Computed values

r2SCAN shifted to the HSE06 gap gives La4Au2O9 in Pbcn a photon energy at which the direct absorption coefficient reaches 1 μm⁻¹ of 3.93 eV, a theoretical excess of the optical onset over the energy gap of 0.25 eV, a photon energy at which the direct absorption coefficient reaches 10 μm⁻¹ of 4.33 eV, a 589 nm absorption coefficient due to k-conserving transitions of 0.00 per μm and a limiting efficiency of a 0.5-micrometre-thick solar cell based on the direct absorption spectrum of 0.1 %.
r2SCAN shifted to the HSE06 gap predicts that Ca1 Mg1 O6 Ti2 in C2/c has a photon energy at which the direct absorption coefficient reaches 1 μm⁻¹ of 5.79 eV, a theoretical excess of the optical onset over the energy gap of 0.00 eV, a photon energy at which the direct absorption coefficient reaches 10 μm⁻¹ of 5.92 eV, a 589 nm absorption coefficient due to k-conserving transitions of 0.00 per μm and a limiting efficiency of a 0.5-micrometre-thick solar cell based on the direct absorption spectrum of 0.0 %.
r2SCAN+rVV10 shifted to the HSE06 gap predicts that C18H34CoN4O14 in P-1 has a photon energy at which the direct absorption coefficient reaches 1 μm⁻¹ of 5.52 eV, a theoretical excess of the optical onset over the energy gap of 1.43 eV, a photon energy at which the direct absorption coefficient reaches 10 μm⁻¹ of 5.58 eV, a 589 nm absorption coefficient due to k-conserving transitions of 0.00 per μm and a limiting efficiency of a 0.5-micrometre-thick solar cell based on the direct absorption spectrum of 0.0 %.
r2SCAN+U shifted to the HSE06 gap gives MnGa2O4 in I-4 a photon energy at which the direct absorption coefficient reaches 1 μm⁻¹ of 3.21 eV, a theoretical excess of the optical onset over the energy gap of 0.22 eV, a photon energy at which the direct absorption coefficient reaches 10 μm⁻¹ of 5.07 eV, a 589 nm absorption coefficient due to k-conserving transitions of 0.00 per μm and a limiting efficiency of a 0.5-micrometre-thick solar cell based on the direct absorption spectrum of 3.0 %.
r2SCAN+rVV10 shifted to the HSE06 gap predicts that Br1 Cl3 Gd2 H2 in P3m1 has a photon energy at which the direct absorption coefficient reaches 1 μm⁻¹ of 5.25 eV, a theoretical excess of the optical onset over the energy gap of 0.14 eV, a photon energy at which the direct absorption coefficient reaches 10 μm⁻¹ of 5.53 eV, a 589 nm absorption coefficient due to k-conserving transitions of 0.00 per μm and a limiting efficiency of a 0.5-micrometre-thick solar cell based on the direct absorption spectrum of 0.0 %.
r2SCAN shifted to the HSE06 gap gives Bi1 Ca1 O5 V1 in Pbca a photon energy at which the direct absorption coefficient reaches 1 μm⁻¹ of 4.68 eV, a theoretical excess of the optical onset over the energy gap of 0.06 eV, a photon energy at which the direct absorption coefficient reaches 10 μm⁻¹ of 4.73 eV, a 589 nm absorption coefficient due to k-conserving transitions of 0.00 per μm and a limiting efficiency of a 0.5-micrometre-thick solar cell based on the direct absorption spectrum of 0.0 %.
r2SCAN shifted to the HSE06 gap gives Cs3 F9 Pb1 Zn2 in P-3m1 a photon energy at which the direct absorption coefficient reaches 1 μm⁻¹ of 6.42 eV, a theoretical excess of the optical onset over the energy gap of 0.79 eV, a photon energy at which the direct absorption coefficient reaches 10 μm⁻¹ of 6.42 eV, a 589 nm absorption coefficient due to k-conserving transitions of 0.00 per μm and a limiting efficiency of a 0.5-micrometre-thick solar cell based on the direct absorption spectrum of 0.0 %.
r2SCAN+rVV10 shifted to the HSE06 gap gives Cd1 Cl6 Cs1 In1 in P312 a photon energy at which the direct absorption coefficient reaches 1 μm⁻¹ of 5.40 eV, a theoretical excess of the optical onset over the energy gap of 0.30 eV, a photon energy at which the direct absorption coefficient reaches 10 μm⁻¹ of 5.78 eV, a 589 nm absorption coefficient due to k-conserving transitions of 0.00 per μm and a limiting efficiency of a 0.5-micrometre-thick solar cell based on the direct absorption spectrum of 0.0 %.
r2SCAN shifted to the HSE06 gap predicts that CsNbV2O8 in P21/m has a photon energy at which the direct absorption coefficient reaches 1 μm⁻¹ of 4.08 eV, a theoretical excess of the optical onset over the energy gap of 0.07 eV, a photon energy at which the direct absorption coefficient reaches 10 μm⁻¹ of 4.36 eV, a 589 nm absorption coefficient due to k-conserving transitions of 0.00 per μm and a limiting efficiency of a 0.5-micrometre-thick solar cell based on the direct absorption spectrum of 0.0 %.
r2SCAN shifted to the HSE06 gap gives ordered Ga1.5Al0.5O3 in P-1 a photon energy at which the direct absorption coefficient reaches 1 μm⁻¹ of 4.73 eV, a theoretical excess of the optical onset over the energy gap of 0.10 eV, a photon energy at which the direct absorption coefficient reaches 10 μm⁻¹ of 5.76 eV, a 589 nm absorption coefficient due to k-conserving transitions of 0.00 per μm and a limiting efficiency of a 0.5-micrometre-thick solar cell based on the direct absorption spectrum of 0.0 %.
r2SCAN+rVV10 shifted to the HSE06 gap predicts that magnesium hexafluoroarsenate in P-1 has a photon energy at which the direct absorption coefficient reaches 1 μm⁻¹ of 7.90 eV, a theoretical excess of the optical onset over the energy gap of 0.16 eV, a photon energy at which the direct absorption coefficient reaches 10 μm⁻¹ of 8.50 eV, a 589 nm absorption coefficient due to k-conserving transitions of 0.00 per μm and a limiting efficiency of a 0.5-micrometre-thick solar cell based on the direct absorption spectrum of 0.0 %.
r2SCAN+U shifted to the HSE06 gap predicts that B1 Fe1 H1 O9 P2 Rb1 in P2_1/c has a photon energy at which the direct absorption coefficient reaches 1 μm⁻¹ of 4.23 eV, a theoretical excess of the optical onset over the energy gap of 0.04 eV, a photon energy at which the direct absorption coefficient reaches 10 μm⁻¹ of 4.40 eV, a 589 nm absorption coefficient due to k-conserving transitions of 0.00 per μm and a limiting efficiency of a 0.5-micrometre-thick solar cell based on the direct absorption spectrum of 0.0 %.
r2SCAN shifted to the HSE06 gap predicts that Ag1 Nb1 O6 W1 in P-31c has a photon energy at which the direct absorption coefficient reaches 1 μm⁻¹ of 3.05 eV, a theoretical excess of the optical onset over the energy gap of 0.17 eV, a photon energy at which the direct absorption coefficient reaches 10 μm⁻¹ of 3.38 eV, a 589 nm absorption coefficient due to k-conserving transitions of 0.00 per μm and a limiting efficiency of a 0.5-micrometre-thick solar cell based on the direct absorption spectrum of 3.8 %.
r2SCAN+rVV10 shifted to the HSE06 gap gives Cl6 K2 Li1 Tm1 in P2_1/c (remark: 4f levels left out) a photon energy at which the direct absorption coefficient reaches 1 μm⁻¹ of 7.05 eV, a theoretical excess of the optical onset over the energy gap of 0.06 eV, a photon energy at which the direct absorption coefficient reaches 10 μm⁻¹ of 7.14 eV, a 589 nm absorption coefficient due to k-conserving transitions of 0.00 per μm and a limiting efficiency of a 0.5-micrometre-thick solar cell based on the direct absorption spectrum of 0.0 %.
r2SCAN shifted to the HSE06 gap gives huntite-type neodymium gallium borate (remark: 4f levels left out) a photon energy at which the direct absorption coefficient reaches 1 μm⁻¹ of 7.01 eV, a theoretical excess of the optical onset over the energy gap of 0.37 eV, a photon energy at which the direct absorption coefficient reaches 10 μm⁻¹ of 7.69 eV, a 589 nm absorption coefficient due to k-conserving transitions of 0.00 per μm and a limiting efficiency of a 0.5-micrometre-thick solar cell based on the direct absorption spectrum of 0.0 %.
r2SCAN+rVV10 shifted to the HSE06 gap gives C11H20N2O3 in P1 a photon energy at which the direct absorption coefficient reaches 1 μm⁻¹ of 6.45 eV, a theoretical excess of the optical onset over the energy gap of 0.08 eV, a photon energy at which the direct absorption coefficient reaches 10 μm⁻¹ of 6.45 eV, a 589 nm absorption coefficient due to k-conserving transitions of 0.00 per μm and a limiting efficiency of a 0.5-micrometre-thick solar cell based on the direct absorption spectrum of 0.0 %.
r2SCAN+rVV10 shifted to the HSE06 gap predicts that Fr2 H5 Rb3 in C2/m has a photon energy at which the direct absorption coefficient reaches 1 μm⁻¹ of 3.47 eV, a theoretical excess of the optical onset over the energy gap of 0.05 eV, a photon energy at which the direct absorption coefficient reaches 10 μm⁻¹ of 4.04 eV, a 589 nm absorption coefficient due to k-conserving transitions of 0.00 per μm and a limiting efficiency of a 0.5-micrometre-thick solar cell based on the direct absorption spectrum of 1.4 %.
r2SCAN+rVV10 shifted to the HSE06 gap gives Ag1 Fr1 P1 S3 in C2/m a photon energy at which the direct absorption coefficient reaches 1 μm⁻¹ of 3.28 eV, a theoretical excess of the optical onset over the energy gap of 0.20 eV, a photon energy at which the direct absorption coefficient reaches 10 μm⁻¹ of 4.27 eV, a 589 nm absorption coefficient due to k-conserving transitions of 0.00 per μm and a limiting efficiency of a 0.5-micrometre-thick solar cell based on the direct absorption spectrum of 2.1 %.
r2SCAN+U shifted to the HSE06 gap gives 9R-barium manganese trioxide in R-3m a photon energy at which the direct absorption coefficient reaches 1 μm⁻¹ of 3.72 eV, a theoretical excess of the optical onset over the energy gap of 0.16 eV, a photon energy at which the direct absorption coefficient reaches 10 μm⁻¹ of 3.79 eV, a 589 nm absorption coefficient due to k-conserving transitions of 0.00 per μm and a limiting efficiency of a 0.5-micrometre-thick solar cell based on the direct absorption spectrum of 0.5 %.
r2SCAN shifted to the HSE06 gap gives Ac2 Cs1 F7 in Cmmm a photon energy at which the direct absorption coefficient reaches 1 μm⁻¹ of 7.81 eV, a theoretical excess of the optical onset over the energy gap of 0.17 eV, a photon energy at which the direct absorption coefficient reaches 10 μm⁻¹ of 9.80 eV, a 589 nm absorption coefficient due to k-conserving transitions of 0.00 per μm and a limiting efficiency of a 0.5-micrometre-thick solar cell based on the direct absorption spectrum of 0.0 %.
r2SCAN+rVV10 shifted to the HSE06 gap gives As2 Cl6 O2 in P2_1/c a photon energy at which the direct absorption coefficient reaches 1 μm⁻¹ of 4.23 eV, a theoretical excess of the optical onset over the energy gap of 0.15 eV, a photon energy at which the direct absorption coefficient reaches 10 μm⁻¹ of 4.42 eV, a 589 nm absorption coefficient due to k-conserving transitions of 0.00 per μm and a limiting efficiency of a 0.5-micrometre-thick solar cell based on the direct absorption spectrum of 0.0 %.
r2SCAN+U+rVV10 shifted to the HSE06 gap gives Na2SrMnBr6 in R3 a photon energy at which the direct absorption coefficient reaches 1 μm⁻¹ of 5.42 eV, a theoretical excess of the optical onset over the energy gap of 0.47 eV, a photon energy at which the direct absorption coefficient reaches 10 μm⁻¹ of 5.68 eV, a 589 nm absorption coefficient due to k-conserving transitions of 0.00 per μm and a limiting efficiency of a 0.5-micrometre-thick solar cell based on the direct absorption spectrum of 0.0 %.
r2SCAN shifted to the HSE06 gap gives Rb2Mg3PaF12 in R-3m a photon energy at which the direct absorption coefficient reaches 1 μm⁻¹ of 6.33 eV, a theoretical excess of the optical onset over the energy gap of 2.77 eV, a photon energy at which the direct absorption coefficient reaches 10 μm⁻¹ of 6.76 eV, a 589 nm absorption coefficient due to k-conserving transitions of 0.00 per μm and a limiting efficiency of a 0.5-micrometre-thick solar cell based on the direct absorption spectrum of 0.0 %.
r2SCAN shifted to the HSE06 gap gives ferroelectric colemanite (CaB3O4(OH)3·H2O) a photon energy at which the direct absorption coefficient reaches 1 μm⁻¹ of 8.10 eV, a theoretical excess of the optical onset over the energy gap of 0.53 eV, a photon energy at which the direct absorption coefficient reaches 10 μm⁻¹ of 9.03 eV, a 589 nm absorption coefficient due to k-conserving transitions of 0.00 per μm and a limiting efficiency of a 0.5-micrometre-thick solar cell based on the direct absorption spectrum of 0.0 %.
r2SCAN+rVV10 shifted to the HSE06 gap predicts that As4 At1 O6 Rb1 in P6/mmm has a photon energy at which the direct absorption coefficient reaches 1 μm⁻¹ of 3.76 eV, a theoretical excess of the optical onset over the energy gap of 0.49 eV, a photon energy at which the direct absorption coefficient reaches 10 μm⁻¹ of 3.81 eV, a 589 nm absorption coefficient due to k-conserving transitions of 0.00 per μm and a limiting efficiency of a 0.5-micrometre-thick solar cell based on the direct absorption spectrum of 0.3 %.
r2SCAN+rVV10 shifted to the HSE06 gap predicts that C6H17AsN2O5 in P-1 has a photon energy at which the direct absorption coefficient reaches 1 μm⁻¹ of 6.00 eV, a theoretical excess of the optical onset over the energy gap of 0.41 eV, a photon energy at which the direct absorption coefficient reaches 10 μm⁻¹ of 7.26 eV, a 589 nm absorption coefficient due to k-conserving transitions of 0.00 per μm and a limiting efficiency of a 0.5-micrometre-thick solar cell based on the direct absorption spectrum of 0.0 %.
r2SCAN+U shifted to the HSE06 gap gives CrTa2O5N in Cmmm a photon energy at which the direct absorption coefficient reaches 1 μm⁻¹ of 3.55 eV, a theoretical excess of the optical onset over the energy gap of 0.66 eV, a photon energy at which the direct absorption coefficient reaches 10 μm⁻¹ of 3.81 eV, a 589 nm absorption coefficient due to k-conserving transitions of 0.00 per μm and a limiting efficiency of a 0.5-micrometre-thick solar cell based on the direct absorption spectrum of 1.2 %.
r2SCAN+rVV10 shifted to the HSE06 gap gives C22H16F6N4O8S2U in P-1 a photon energy at which the direct absorption coefficient reaches 1 μm⁻¹ of 3.31 eV, a theoretical excess of the optical onset over the energy gap of 0.09 eV, a photon energy at which the direct absorption coefficient reaches 10 μm⁻¹ of 4.48 eV, a 589 nm absorption coefficient due to k-conserving transitions of 0.00 per μm and a limiting efficiency of a 0.5-micrometre-thick solar cell based on the direct absorption spectrum of 1.4 %.
r2SCAN shifted to the HSE06 gap predicts that At2 H12 Sr7 in P-6 has a photon energy at which the direct absorption coefficient reaches 1 μm⁻¹ of 4.52 eV, a theoretical excess of the optical onset over the energy gap of 0.45 eV, a photon energy at which the direct absorption coefficient reaches 10 μm⁻¹ of 4.78 eV, a 589 nm absorption coefficient due to k-conserving transitions of 0.00 per μm and a limiting efficiency of a 0.5-micrometre-thick solar cell based on the direct absorption spectrum of 0.0 %.
r2SCAN+U shifted to the HSE06 gap predicts that K2 O8 P2 U1 in P-3 has a photon energy at which the direct absorption coefficient reaches 1 μm⁻¹ of 4.08 eV, a theoretical excess of the optical onset over the energy gap of 0.52 eV, a photon energy at which the direct absorption coefficient reaches 10 μm⁻¹ of 6.21 eV, a 589 nm absorption coefficient due to k-conserving transitions of 0.00 per μm and a limiting efficiency of a 0.5-micrometre-thick solar cell based on the direct absorption spectrum of 0.1 %.
r2SCAN+rVV10 shifted to the HSE06 gap gives C12H8FeN2 in P2_1/m a photon energy at which the direct absorption coefficient reaches 1 μm⁻¹ of 4.43 eV, a theoretical excess of the optical onset over the energy gap of 0.05 eV, a photon energy at which the direct absorption coefficient reaches 10 μm⁻¹ of 4.72 eV, a 589 nm absorption coefficient due to k-conserving transitions of 0.00 per μm and a limiting efficiency of a 0.5-micrometre-thick solar cell based on the direct absorption spectrum of 0.0 %.
r2SCAN shifted to the HSE06 gap+SOC predicts that At2 Br1 Cs3 in P-3m1 has a photon energy at which the direct absorption coefficient reaches 1 μm⁻¹ of 3.54 eV, a theoretical excess of the optical onset over the energy gap of 0.09 eV, a photon energy at which the direct absorption coefficient reaches 10 μm⁻¹ of 4.40 eV, a 589 nm absorption coefficient due to k-conserving transitions of 0.00 per μm and a limiting efficiency of a 0.5-micrometre-thick solar cell based on the direct absorption spectrum of 1.2 %.